{"compound": "HfPt2Se6Te2Ti", "space_group": "P1", "method": "PBEsol+DMFT", "γ [mJ/(mol K²)]": 4.37}
{"compound": "Cr3Sn", "space_group": "Pm-3n", "method": "PBEsol+DMFT", "γ [mJ/(mol K²)]": 13.252}
{"compound": "Co2GaHf", "space_group": "P4/mmm", "method": "PBEsol+DMFT", "γ [mJ/(mol K²)]": 7.636}
{"compound": "Co4HfRu", "space_group": "F-43m", "method": "PBEsol+DMFT", "γ [mJ/(mol K²)]": 77.22}
{"compound": "AlCa4Ni4", "space_group": "C2/m", "method": "PBEsol+DMFT", "γ [mJ/(mol K²)]": 14.409}
{"compound": "Ge4MoNi2Zr", "space_group": "P4mm", "method": "PBEsol+DMFT", "γ [mJ/(mol K²)]": 17.232}
{"compound": "ε′-iron(I) hydride (FeH)", "method": "PBEsol+DMFT", "γ [mJ/(mol K²)]": 20.80}
{"compound": "Fe2Si4Zr3", "space_group": "C2/m", "method": "PBEsol+DMFT", "γ [mJ/(mol K²)]": 12.654}
{"compound": "Co4Ga3Zn(110) surface", "space_group": "P4/mmm", "system": "film thickness 6.0 Å", "method": "PBEsol+DMFT", "γ [mJ/(mol K²)]": 43.936}
{"compound": "ZrTi3Fe2Al6", "space_group": "R3m", "method": "PBEsol+DMFT", "γ [mJ/(mol K²)]": 56.16}
{"compound": "Ni2PTe2", "space_group": "P63/mmc", "method": "PBEsol+DMFT", "γ [mJ/(mol K²)]": 7.250}
{"compound": "CoNi", "space_group": "P4/nmm", "method": "PBEsol+DMFT", "γ [mJ/(mol K²)]": 38.82}
{"compound": "Al2GaV3Zn6", "space_group": "C2/m", "system": "(001)-plane biaxial strain: -2.25%", "method": "PBEsol+DMFT", "γ [mJ/(mol K²)]": 13.06}
{"compound": "1T-vanadium(IV) sulfide (VS2)", "method": "PBEsol+DMFT", "γ [mJ/(mol K²)]": 7.473}
{"compound": "Hf5Ni", "space_group": "P4/mmm", "system": "on the lattice of Hf5Pd", "method": "PBEsol+DMFT", "γ [mJ/(mol K²)]": 16.020}
{"compound": "Al3CoTa2", "space_group": "R-3m", "method": "PBEsol+DMFT", "γ [mJ/(mol K²)]": 13.338}
{"compound": "GaNbY", "space_group": "P4/nmm", "method": "PBEsol+DMFT", "γ [mJ/(mol K²)]": 4.725}
{"compound": "N2NbZr", "space_group": "Pmmn", "method": "PBEsol+DMFT", "γ [mJ/(mol K²)]": 3.988}
{"compound": "VFe", "space_group": "Pm-3m", "method": "PBEsol+DMFT", "γ [mJ/(mol K²)]": 31.76}
{"compound": "V2In", "space_group": "I4/mmm", "system": "(100) surface, 4.7 Å film", "method": "PBEsol+DMFT", "γ [mJ/(mol K²)]": 7.872}
{"compound": "C2HfNb", "space_group": "P-6m2", "method": "PBEsol+DMFT", "γ [mJ/(mol K²)]": 2.720}
{"compound": "AgCu4Ir2Ru", "space_group": "R-3m", "method": "PBEsol+DMFT", "γ [mJ/(mol K²)]": 30.904}
{"compound": "C8NbSi3W4", "space_group": "P3m1", "method": "PBEsol+DMFT", "γ [mJ/(mol K²)]": 17.18}
{"compound": "Ge2HfNb2Ta", "space_group": "I4mm", "method": "PBEsol+DMFT", "γ [mJ/(mol K²)]": 5.862}